When a fluorine substitutional on oxygen in monticellite (calcium magnesium orthosilicate) [Pnma, orthorhombic] is calculated with the study of a defect in HSE06 (with r2SCAN's lattice and size correction), the defect acceptor charge transition level (CTL) relative to EV from the HSE06 hybrid functional is 5.07 eV, the deepest defect level from the nearest band edge (HSE06) is 1.47 eV and the HSE06 donor transition level of the dopant below the conduction-band minimum is 1.47 eV.

When Cr on Al's site in Mg2Al2Se3S2 [P-3m1] is calculated with the study of a defect in HSE06 (in r2SCAN+rVV10's lattice), the defect acceptor charge transition level (CTL) relative to EV from the HSE06 hybrid functional is 0.38 eV and the deepest defect level from the nearest band edge (HSE06) is 0.39 eV.